First-principles data

1. tetragonal NaAg3Br4 (I-42m): r²SCAN+rVV10 volume of the unit cell (16 atoms) 490.9 Å³
2. orthorhombic In3GaP4 (Amm2): PBEsol unit cell volume 384.3 Å³, number of formula units Z 2
3. monoclinic KBi2 (P21/m): r²SCAN+rVV10 unit cell volume (6 atoms) 216.5 Å³
4. tetragonal ordered InP0.5As0.5 (P-4m2): PBEsol unit cell volume 106.5 Å³, number of atoms in the cell 4
5. RbNaCd2P2 (P4mm): optB88-vdW volume of the unit cell (6 atoms) 156.0 Å³, volume per atom 26.00 Å³
6. c-BN: vdW-DF3-opt2 conventional cell volume 47.38 Å³, number of atoms in the cell 8
7. orthorhombic CsAgH2Cl4 (I222): r²SCAN+rVV10 volume of the conventional unit cell (16 atoms) 403.2 Å³
8. rhombohedral RbBiSTe (R3m): r2SCAN volume of the unit cell (hexagonal axes, Z = 3) 404.8 Å³
9. Nb2WMo (C2/m): r2SCAN unit cell volume 133.7 Å³, number of atoms in the cell 8
10. VSe5 (Cmcm): rVV10 cell volume (24 atoms) 592.7 Å³, volume per atom 24.70 Å³
11. monoclinic Ag8Bi2Sb (C2/m): MACE-MPA-0 (machine-learned potential) unit cell volume (Z = 2) 493.1 Å³
12. Ag2GeS3 (Cmc21): optB86b-vdW volume of the unit cell (Z = 4) 534.2 Å³